First-principles data

[PET-MAD, harmonic, on a structure that the potential relaxed and DFT didn't] HfIn2O5 (P21/c): ratio of the lowest phonon gap's upper edge to its lower (1 if there is no gap) by a learned potential = 1, zero-point energy by a learned potential = 62.4 meV per atom, vibrational entropy at 298 K by a learned potential = 164.8 J/(mol K)
[r²SCAN+U] WLaSrBaO6 (P-1): isochoric heat capacity (50 K) = 56 J/(mol K), isochoric heat capacity (100 K) = 116 J/(mol K), isochoric heat capacity (200 K) = 181 J/(mol K), isochoric heat capacity (298 K) = 210 J/(mol K), isochoric heat capacity (600 K) = 238 J/(mol K), isochoric heat capacity (1000 K) = 245 J/(mol K)